DFT results

formula, space group, case, method, remark, result
Ba₂Ca₂P₂O, I4/mmm, valence-band holes, r2SCAN + spin-orbit coupling, "The undoped crystal's own electrons and holes change the coefficient by 10 μV/K or more up to 10¹⁸ per cm³ at 900 K, and the second set's often at heavier doping and lower temperature too. Those values hang on the gap, and on giving electrons and holes the same relaxation time. r2SCAN usually makes a gap too narrow. HSE06 gives these bands a gap of 1.09 eV", largest ratio of power factor to scattering time at room temperature 6.3 ×10¹⁰ W/(m K² s); largest ratio of power factor to scattering time at 600 K 16 ×10¹⁰ W/(m K² s); largest ratio of power factor to scattering time at 900 K 33 ×10¹⁰ W/(m K² s)
LaY₃Sc₄O₁₂, Pm, n-type conduction, r2SCAN + spin-orbit coupling, -, largest ratio of power factor to scattering time at room temperature 10 ×10¹⁰ W/(m K² s); largest ratio of power factor to scattering time at 600 K 18 ×10¹⁰ W/(m K² s); largest ratio of power factor to scattering time at 900 K 21 ×10¹⁰ W/(m K² s)
RbY(SeO3)Cl2, P-1, electrons, HSE06 + spin-orbit coupling, "The electrons are so heavy that they may hop rather than move in bands, which the calculation assumes", largest ratio of power factor to scattering time at room temperature 15 ×10¹⁰ W/(m K² s); largest ratio of power factor to scattering time at 600 K 21 ×10¹⁰ W/(m K² s); largest ratio of power factor to scattering time at 900 K 23 ×10¹⁰ W/(m K² s)
BaB₄O₇, Pnma, valence-band holes, r2SCAN + spin-orbit coupling, -, largest ratio of power factor to scattering time at room temperature 13 ×10¹⁰ W/(m K² s); largest ratio of power factor to scattering time at 900 K 18 ×10¹⁰ W/(m K² s)